DFT results

compound & space group & theory & remark & result \\
\hline
BaAu4Zn6 & P-6m2 & r2SCAN meta-GGA & - & volume of the unit cell (11 atoms) 205.5 Å³ \\
L12 CrPt3 & Pm-3m, cubic & r2SCAN meta-GGA & - & cell volume (Z = 1) 59.14 Å³ \\
monoclinic AsLa4S2Sb & P2/m, monoclinic & r2SCAN+rVV10 & - & volume of the unit cell (Z = 1) 229.0 Å³ \\
BAlAsSb & P3m1 & DFT (PBEsol) & - & unit cell volume (4 atoms) 81.56 Å³; volume per atom 20.39 Å³ \\
WIr3 & Pm-3m & MACE-MPA-0 (machine-learned potential) & - & volume of the conventional unit cell 58.68 Å³; number of atoms in the cell 4 \\
orthorhombic As4Fe3Ni & Pmc2_1, orthorhombic & r2SCAN meta-GGA & - & unit-cell volume 224.8 Å³; number of formula units Z 2 \\
rhombohedral Al3CdGaSb4Se & R3m, rhombohedral & r2SCAN+rVV10 & - & unit cell volume (hexagonal axes) 867.3 Å³; number of atoms in the cell 30 \\
BaAs2H8 & C2/m & vdW-DF-cx & - & unit cell volume 339.7 Å³; number of formula units Z 2 \\
cubic Cd4S3Se & P-43m, cubic & r2SCAN meta-GGA & - & unit cell volume 210.8 Å³; number of formula units Z 1; volume per atom 26.35 Å³ \\
Li8PbO6 & R-3 & HSE06 hybrid DFT & - & cell volume V (hexagonal axes, Z = 3) 409.1 Å³; volume per atom 9.090 Å³ \\
monoclinic Al2O7Si2 & C2/m, monoclinic & vdW-DF-cx & - & cell volume 218.8 Å³; number of formula units Z 2 \\
Cr4RuIr3 & I4/mmm & r2SCAN meta-GGA & - & unit cell volume 217.0 Å³; number of atoms in the cell 16 \\
tetragonal GaInPd12W2 & I4/mmm, tetragonal & r2SCAN-L & - & volume of the unit cell 493.1 Å³; number of formula units Z 2 \\
chalcopyrite AgAlSe2 & - & DFT-LDA & - & unit-cell volume 375.7 Å³; number of atoms in the cell 16 \\
MnNi2O4 & Fd-3m & DFT (PBE) & not the ground state; doubtful: the cells may be in different spin or electronic states, so their differences needn't come from the stated change & cell volume V (56 atoms) 574.5 Å³; volume per atom 10.26 Å³ \\
trigonal CaLi2O2 & P-3m1, trigonal & r2SCAN meta-GGA & - & unit cell volume (20 atoms) 207.6 Å³ \\